{"formula": "rhombohedral CaNbO₃", "sg": "R3c", "case": "(0001) surface plane, Nb termination above 3 O and, on the other side, Ca termination above 3 O", "xc": "r²SCAN", "γ_avg [J/m^2]": 1.20, "mean tensile surface stress τ (in-plane average) [N/m]": -0.4}
{"formula": "monoclinic Tb₁₆B₄Br₂₃", "sg": "C2/m", "case": "(110) surface plane, 3 Br (out of 9 Br) termination above 5 Tb and, on the other side, 6 Br (out of 9 Br) termination above 5 Tb", "xc": "r2SCAN+rVV10", "γ_avg [J/m^2]": 0.45, "mean tensile surface stress τ (in-plane average) [N/m]": 0.1}